r2SCAN meta-GGA gives UPt3 (Pm-3m) a volume of the conventional unit cell (Z = 1) of 71.56 Å³.

r2SCAN meta-GGA gives SrSc4Si5O17 (P21/m) a volume of the conventional unit cell (54 atoms) of 639.4 Å³.

SCAN+rVV10 gives yavapaiite-type SrGeP$_2$O$_8$ (C2/m, #12) a volume of the conventional unit cell (24 atoms) of 288.0 Å³.

MACE-MPA-0+D3(BJ) (machine-learned potential) gives Bi$_3$SbS$_6$ (R$\bar{3}$m, #166) a volume of the conventional unit cell (hexagonal axes, 60 atoms) of 1515 Å³ and a volume per atom of 25.26 Å³.

r2SCAN meta-GGA predicts that Ti$_{10}$GeBi$_6$ (P$\bar{3}$1m, #162) has a volume of the conventional unit cell of 334.4 Å³ and a number of atoms in the cell of 17.

BEEF-vdW predicts that Co$_3$Ni$_2$AgIn$_2$ (R3m, #160) has a volume of the conventional unit cell (hexagonal axes, 24 atoms) of 347.5 Å³ and a volume per atom of 14.48 Å³.

DFT (PBEsol) gives Sn2STe (R-3m) a volume of the conventional unit cell (hexagonal axes) of 325.5 Å³, a number of atoms in the cell of 12 and a volume per atom of 27.13 Å³.

r2SCAN meta-GGA predicts that NaLiBeF$_4$ (P6$_3$, #173) has a volume of the conventional unit cell of 170.1 Å³ and a number of formula units Z of 2.

PET-OMat-S+D3(BJ) (machine-learned potential) gives Ge2N2O (Cmc21) a volume of the conventional unit cell (20 atoms) of 275.9 Å³ and a volume per atom of 13.80 Å³.

HSE06 hybrid DFT gives trigonal cesium antimony chloride (P321, #150) a volume of the conventional unit cell (14 atoms) of 497.0 Å³.

EAM (force field) gives AgAu (P4/mmm, #123) a volume of the conventional unit cell of 33.50 Å³ and a number of atoms in the cell of 2.

DFT-LDA predicts that MnFeB$_2$ (Amm2, #38) has a volume of the conventional unit cell of 61.87 Å³ and a number of atoms in the cell of 8.

DFT (PBEsol) predicts that CuSnSb$_2$ (R3m, #160) has a volume of the conventional unit cell (hexagonal axes, Z = 3) of 352.3 Å³.

r2SCAN meta-GGA gives YRh5 (P6/mmm) a volume of the conventional unit cell of 99.78 Å³, a number of atoms in the cell of 6 and a volume per atom of 16.63 Å³.

DFT (PBE) gives L10 CoPt a volume of the conventional unit cell of 26.98 Å³ and a number of atoms in the cell of 2.

DFT (PBEsol) gives Lu4S2TeSeH4 (C2/m) a volume of the conventional unit cell of 359.3 Å³ and a number of formula units Z of 2.

PET-MAD-S 1.6 (machine-learned potential) gives Cu$_4$Zn$_3$ (C2/m, #12) a volume of the conventional unit cell (14 atoms) of 172.3 Å³.

MACE-MPA-0 (machine-learned potential) predicts that zinc-blende AlP (F-43m) has a volume of the conventional unit cell of 165.4 Å³ and a number of atoms in the cell of 8.

rSCAN predicts that RuSn (Pm-3m) has a volume of the conventional unit cell (Z = 1) of 32.99 Å³.

PBE+U gives CsMnSnF$_7$ (Cmcm, #63) a volume of the conventional unit cell of 649.6 Å³, a number of formula units Z of 4 and a volume per atom of 16.24 Å³.

PET-MAD-S 1.6 (machine-learned potential) predicts that Cd$_3$S$_2$Se (Cc, #9) has a volume of the conventional unit cell (Z = 4) of 634.7 Å³.

SevenNet-l3i5 (machine-learned potential) predicts that Al3GaN3P (Pm) has a volume of the conventional unit cell of 102.1 Å³, a number of atoms in the cell of 8 and a volume per atom of 12.76 Å³.

r²SCAN+rVV10 gives SnPb$_4$Se$_4$Te (R3m, #160) a volume of the conventional unit cell (hexagonal axes) of 887.2 Å³, a number of atoms in the cell of 30 and a volume per atom of 29.57 Å³.

r²SCAN+rVV10 predicts that Cu3Au-type Pd$_3$Sn has a volume of the conventional unit cell (Z = 1) of 63.20 Å³.